Crystal & Symmetry & Method & Result \\
\hline
calomel (dimercury dichloride) & - & LAK & unit cell volume (8 atoms) 235.2 Å³ \\
trigonal Rb$_{2}$PtC$_{2}$ (rubidium platinum carbide) & P-3m1 & DFT (LDA) & cell volume 121.8 Å³; number of formula units Z 1 \\
tetragonal K$_{2}$CaMgAs$_{2}$ (potassium calcium magnesium arsenide) & P-4m2 & rVV10 & volume of the unit cell (6 atoms) 178.7 Å³; volume per atom 29.78 Å³ \\
monoclinic Ca$_{2}$CoSi$_{2}$ (calcium cobalt silicide) & C2/m & DFT-r2SCAN & unit cell volume (20 atoms) 397.8 Å³ \\
tetragonal ZnIn$_{2}$SnP$_{4}$ (zinc indium tin phosphide) & I-42m & PBEsol+D3(BJ) & unit cell volume (Z = 2) 371.1 Å³ \\
tetragonal Ta$_{3}$Te$_{2}$ (tantalum telluride) & I4/mmm & r2SCAN+rVV10 & unit cell volume (10 atoms) 223.4 Å³ \\
tetragonal LaPtZnAl$_{2}$ intermetallic & I4mm & r2SCAN-L & volume of the conventional unit cell (10 atoms) 198.1 Å³; volume per atom 19.81 Å³ \\
monoclinic In$_{2}$Al$_{2}$SbAs$_{3}$ & C2 & r2SCAN+rVV10 & unit-cell volume 427.4 Å³; number of atoms in the cell 16 \\